First-principles data

| Crystal | Symmetry | Functional | Result |
|---|---|---|---|
| TiZnY2O6 | R3, #146 | r2SCAN | hole eff. mass (ab plane) 3.6 mₑ; hole effective mass along the c axis 2.8 mₑ |
| KAg3MnC6N6 | P312, #149 | r2SCAN | hole eff. mass (ab plane) 8.3 mₑ |
| EuFrSb | P4/nmm, #129 | r2SCAN+rVV10 | hole eff. mass (ab plane) 26 mₑ |
| Rh3LiK2F12 | R-3m, #166 | r2SCAN | hole eff. mass (ab plane) 6.7 mₑ; hole effective mass along the c axis 33 mₑ |